At the SevenNet-0 (machine-learned potential) level, NaCuMnTeSe [P3m1] (1/1 SL) shows a shear modulus (VRH average) of 11.18 GPa, a Young's modulus (Voigt–Reuss–Hill average) of 30.01 GPa, an elastic constant C11 of 52.90 GPa, an elastic constant C12 of 31.32 GPa, an elastic constant C13 of 18.09 GPa and an elastic constant C33 of 47.05 GPa.
At the r2SCAN meta-GGA level, Sc2MnCo3 [P6_3/mmc] shows a Re εr at 633 nm wavelength of -2.6 and an imaginary part of the relative permittivity at 633 nm of 22.
At the r2SCAN + SOC level, positive charge carriers (holes) in SrTiN2 [P4/nmm] (remark: The undoped crystal's own electrons and holes change the coefficient by 10 μV/K or more up to 10¹⁸ per cm³ at 900 K, and the second set's often at heavier doping and lower temperature too. Those values hang on the gap, and on giving electrons and holes the same relaxation time. r2SCAN usually makes a gap too narrow. HSE06 gives these bands a gap of 1.94 eV) shows a Seebeck coefficient at 900 K and a carrier concentration of 1e+18 cm⁻³ of 726 μV/K, a Seebeck coefficient at 900 K and a carrier concentration of 1e+19 cm⁻³ of 572 μV/K, a Seebeck coefficient at 900 K and a carrier concentration of 1e+20 cm⁻³ of 376 μV/K and a Seebeck coefficient at 900 K and a carrier concentration of 1e+21 cm⁻³ of 187 μV/K.
According to r2SCAN meta-GGA, MnNi15Ge4 [P4/mmm] has a Mn-3d N(EF) per eV per Mn atom of 0.17, a Ni-3d N(EF) per eV per Ni atom of 0.65, a Ge-4s N(EF) per eV per Ge atom of 0.023 and a Ge-4p N(EF) per eV per Ge atom of 0.12.
According to r2SCAN with HSE06 band edges, the Mg vacancy (VMg) in MgTeO4 [P2/c] (remark: further charges may be stable) has an unpaired-electron count n_unp at a net charge of -1 of 1 and an unpaired-electron count n_unp at a net charge of -2 of 0.00.
According to r2SCAN meta-GGA, SrY2Ag [P4mm] has a Re εr at 633 nm wavelength of -2.0 and an imaginary part of the relative permittivity at 633 nm of 15.
At the r2SCAN meta-GGA level, VMoRh6 [P4/mmm] shows a mean imaginary dielectric constant ε₂ due to interband transitions at wavelengths of 800 to 2500 nm of 74.
At the r2SCAN meta-GGA level, Rb6PaO6 [R-3] shows a cell volume per atom of 22.1 Å^3/atom.
According to r2SCAN + SOC, B1 LaN (remark: The undoped crystal's own electrons and holes change the coefficient by 10 μV/K or more up to 10¹⁹ per cm³ at 300 K, up to 10²⁰ at 600 K and up to 10²⁰ at 900 K, and the second set's often at heavier doping and lower temperature too. Those values, of which some even have their sign reversed, hang on the gap, and on giving electrons and holes the same relaxation time. r2SCAN usually makes a gap too narrow. HSE06 gives these bands a gap of 0.65 eV) has an intrinsic carrier concentration at 300 K of 2.3e+18 per cm³, an intrinsic carrier concentration at 600 K of 2.3e+19 per cm³ and an intrinsic carrier concentration at 900 K of 6.9e+19 per cm³.
At the r2SCAN+rVV10 level, bilayer TiTe5 (remark: this method failed a lab check: work of separation) shows an ideal work of separation of 0.269 J m-2.
At the r2SCAN+rVV10 level, YSnTe [P4/nmm] (remark: metallic, and in good metals electrons carry most of the heat) shows a ratio of bulk to shear moduli (K/G) of 1.69, a speed of sound (longitudinal) of 4.07 km/s, a vt of 2.34 km/s, a mean sound velocity vm of 2.60 km/s, a ΘD of 255 K and a minimal lattice thermal conductivity (k_min) of 0.53 W/(m·K).
According to r2SCAN meta-GGA, PdCu3Zn4 [P4/mmm] has a L* value of 94, a CIELAB a* of -10, a b* value of 44 and a colour coordinate C* (CIELAB) of 45.
At the r2SCAN+rVV10 level, C13H15BrF4N2 [Cc] shows a main component Vzz of the EFG tensor at Br of 1.76 ×10²¹ V/m², a Br quadrupolar asymmetry parameter ηQ of 0.32, an absolute value of eQV_zz/h at the bromine nucleus of 13.2 MHz and a highest zero-field quadrupole resonance frequency of the Br nuclei of 6.69 MHz.
According to r2SCAN+rVV10, C2H5N3S2 [P2_1] has an average C Bader charge of 0.87 e, an average H Bader charge of 0.48 e, an average N Bader charge of -1.31 e and an average S Bader charge of -0.11 e.
At the r2SCAN+rVV10 level, PbIrBr6 [C2/m] shows a hyperbolic window width of 0.29 eV and a mean imaginary dielectric constant ε₂ due to interband transitions at wavelengths of 800 to 2500 nm of 1.4.
According to PET-OMAD-S+D3(BJ) (machine-learned potential), Hf2SnSSe5 [P3m1] (+1.6% uniaxial deformation along [11-20]) has a strain energy of 1.840 meV atom⁻¹ and a uniaxial normal stress (compression negative) of 1.618 GPa.